Computed values

According to DFT (PBE), BaGe2SrZn2 in P-6m2, #187 has a cell volume (6 atoms) of 160.6 Å³ and a volume per atom of 26.77 Å³.

According to r2SCAN meta-GGA, BiGaO3 in P63/mmc, #194 has a cell volume of 134.5 Å³ and a number of atoms in the cell of 10.

At the MACE-MPA-0 (machine-learned potential) level, SRO in I4/mcm, #140 shows a cell volume of 251.0 Å³ and a number of atoms in the cell of 20.

At the MACE-MPA-0+D3(BJ) (machine-learned potential) level, BiLiOSe in P4/nmm, #129 shows a cell volume (Z = 2) of 138.8 Å³.